First-principles data

At the r2SCAN with the coupling to phonons level, orthorhombic ScMo$_{3}$B$_{4}$ (space group Pmm2, orthorhombic) shows an electronic specific heat coefficient γ calculated with r2SCAN of 6.03 mJ/(mol K²).